[DFT-r2SCAN] Au₅Sn₄Sb (space group R3̄m): small-sphere absorption in water over the 400–700 nm range = 7.0 μm²/μm³, small-sphere absorption in water over the 700–1350 nm range = 1.5 μm²/μm³
[DFT-r2SCAN] Y₂AuZn₃Al₄ (space group P4̄m2): small-sphere absorption in water over the 400–700 nm range = 13 μm²/μm³, small-sphere absorption in water over the 700–1350 nm range = 5.7 μm²/μm³
[DFT-r2SCAN] Ba₂AuGa₂ (space group C2/c): small-sphere absorption in water over the 400–700 nm range = 18 μm²/μm³, small-sphere absorption in water over the 700–1350 nm range = 5.7 μm²/μm³
[DFT-r2SCAN] Cu₄InGe (space group F4̄3m): small-sphere absorption in water over the 400–700 nm range = 12 μm²/μm³, small-sphere absorption in water over the 700–1350 nm range = 3.0 μm²/μm³
[DFT-r2SCAN] Nb₁₂CuAl₃ (space group Pmmm): small-sphere absorption in water over the 400–700 nm range = 12 μm²/μm³, small-sphere absorption in water over the 700–1350 nm range = 4.0 μm²/μm³
[DFT-r2SCAN] BaPdPtGa₂ (space group I4̄m2): small-sphere absorption in water over the 400–700 nm range = 31 μm²/μm³, small-sphere absorption in water over the 700–1350 nm range = 5.3 μm²/μm³
[DFT-r2SCAN] Sr₂PdAuP₂ (space group P6̄m2): small-sphere absorption in water over the 400–700 nm range = 17 μm²/μm³, small-sphere absorption in water over the 700–1350 nm range = 11 μm²/μm³
[DFT-r2SCAN] Y₅GaS₄ (space group I4/m): small-sphere absorption in water over the 400–700 nm range = 26 μm²/μm³, small-sphere absorption in water over the 700–1350 nm range = 12 μm²/μm³
[DFT-r2SCAN] Ag₃Au₄Ga₂ (space group C2/m): small-sphere absorption in water over the 400–700 nm range = 22 μm²/μm³, small-sphere absorption in water over the 700–1350 nm range = 2.0 μm²/μm³
[DFT-r2SCAN] YPt₃ (space group P6₃/mmc): small-sphere absorption in water over the 400–700 nm range = 9.6 μm²/μm³, small-sphere absorption in water over the 700–1350 nm range = 6.0 μm²/μm³
[DFT-r2SCAN] La₅Mg₄Ag₄ (space group I4/m): small-sphere absorption in water over the 400–700 nm range = 24 μm²/μm³, small-sphere absorption in water over the 700–1350 nm range = 5.2 μm²/μm³
[DFT-r2SCAN] Ta₄Nb₄Ru (space group I4/mmm): small-sphere absorption in water over the 400–700 nm range = 12 μm²/μm³, small-sphere absorption in water over the 700–1350 nm range = 4.5 μm²/μm³
[DFT-r2SCAN] V7Ru (space group Im-3m): small-sphere absorption in water over the 400–700 nm range = 9.6 μm²/μm³, small-sphere absorption in water over the 700–1350 nm range = 4.5 μm²/μm³
[DFT-r2SCAN] FeOs₂Be₃ (space group P6₃/mmc): small-sphere absorption in water over the 400–700 nm range = 13 μm²/μm³, small-sphere absorption in water over the 700–1350 nm range = 3.4 μm²/μm³
[DFT-r2SCAN] ScPtSi3 (space group Cmmm): small-sphere absorption in water over the 400–700 nm range = 12 μm²/μm³, small-sphere absorption in water over the 700–1350 nm range = 5.7 μm²/μm³
[r²SCAN+rVV10] Ba₂Sr₅Bi₃P₂ (space group I4/mmm): small-sphere absorption in water over the 400–700 nm range = 9.2 μm²/μm³, small-sphere absorption in water over the 700–1350 nm range = 3.7 μm²/μm³
[DFT-r2SCAN] Ba2Pt4SnAs3 (space group P-4m2): small-sphere absorption in water over the 400–700 nm range = 23 μm²/μm³, small-sphere absorption in water over the 700–1350 nm range = 7.6 μm²/μm³
[DFT-r2SCAN] HfPt₂Zn₃ (space group P6/mmm): small-sphere absorption in water over the 400–700 nm range = 19 μm²/μm³, small-sphere absorption in water over the 700–1350 nm range = 3.5 μm²/μm³
[DFT-r2SCAN] LaTiAs₂ (space group R3̄m): small-sphere absorption in water over the 400–700 nm range = 13 μm²/μm³, small-sphere absorption in water over the 700–1350 nm range = 7.1 μm²/μm³
[DFT-r2SCAN] YPd₂Sn₂ (space group P4/nmm): small-sphere absorption in water over the 400–700 nm range = 23 μm²/μm³, small-sphere absorption in water over the 700–1350 nm range = 6.2 μm²/μm³
[DFT-r2SCAN] Dy₂ReB₆ (space group Pbam): small-sphere absorption in water over the 400–700 nm range = 10 μm²/μm³, small-sphere absorption in water over the 700–1350 nm range = 5.8 μm²/μm³
[DFT-r2SCAN] LaMn₂Si₂ (space group I4/mmm): small-sphere absorption in water over the 400–700 nm range = 13 μm²/μm³, small-sphere absorption in water over the 700–1350 nm range = 4.2 μm²/μm³
[DFT-r2SCAN] CuAu₅ (space group P6̄2m): small-sphere absorption in water over the 400–700 nm range = 30 μm²/μm³, small-sphere absorption in water over the 700–1350 nm range = 1.8 μm²/μm³
[DFT-r2SCAN] Nd2Ni2Cd (space group P4/mbm): small-sphere absorption in water over the 400–700 nm range = 17 μm²/μm³, small-sphere absorption in water over the 700–1350 nm range = 4.7 μm²/μm³